- Be2Ge (Fm-3m, No. 225): GGA-PBE total magnetic moment 0.00 μB/formula unit
- Mn3Ca2As2O2 (I-4m2, No. 119): PBEsol+U (remark: another spin order may be lower) total magnetic moment 4.75 μB/formula unit
- CsSbTeO6 (Imma, No. 74): r²SCANh total magnetic moment 0.00 μB/formula unit
- yttrium oxyorthogermanate (Pnma, No. 62): r²SCAN total magnetic moment 0.00 μB/formula unit
- AlCo2Mo (Fm-3m, No. 225): LDA total magnetic moment 1.86 μB/formula unit
- elpasolite AlKRb2F6: GGA-PBE total magnetic moment 0.00 μB/formula unit
- CrCs4P2I2 (P2/m, No. 10): r²SCAN+rVV10 total magnetic moment 0.00 μB/formula unit
- NpInPbBr6 (P-31c, No. 163): r²SCAN+U total magnetic moment 4.00 μB/formula unit
- Ni6CrP (P4/mmm, No. 123): GGA-PBEsol (remark: another spin order may be lower) total magnetic moment 2.47 μB/formula unit
- strontium orthoplumbate (Pbam, No. 55): GGA-PBEsol total magnetic moment 0.00 μB/formula unit
- B2 InY: r²SCAN total magnetic moment 0.00 μB/formula unit
- Na4SeS (P4/mmm, No. 123): r²SCAN total magnetic moment 0.00 μB/formula unit
- Sn2K4Si3O12 (R-3c, No. 167): r²SCAN total magnetic moment 0.00 μB/formula unit
- AlInN2 (P2_1, No. 4): r²SCAN total magnetic moment 0.00 μB/formula unit
- Nb3GeN (Cmcm, No. 63): r²SCAN total magnetic moment 0.00 μB/formula unit
- ErFe2Co2B (Cmm2): r²SCAN (remark: 4f moments left out) total magnetic moment 0.00 μB/formula unit
- Mn5Si (Amm2, No. 38): r²SCAN total magnetic moment 2.09 μB/formula unit
- Ni5Al (Pmmn): TM (remark: another spin order may be lower) total magnetic moment 1.53 μB/formula unit
- CuCa2O2Br2 (I4/mmm, No. 139): r²SCAN total magnetic moment 0.00 μB/formula unit
- LaPt3B2 (P6/mmm): r²SCAN total magnetic moment 0.23 μB/formula unit
- GaPdY (Pnma, No. 62): r²SCAN total magnetic moment 0.00 μB/formula unit
- lutetium(III) selenide (Pnma, No. 62): r²SCAN total magnetic moment 0.00 μB/formula unit
- Mn4Mg3O7 (Immm, No. 71): GGA-PBEsol (remark: other calculations of this phase find no net moment) total magnetic moment 18.61 μB/formula unit
- Bi3Sm (P6_3/mmc, No. 194): r²SCAN+rVV10 (remark: 4f moments left out) total magnetic moment 0.00 μB/formula unit